SrRh4B4 in Cmmm, orthorhombic by DFT-PBEsol -> unit cell volume 242.6 Å³, number of formula units Z 2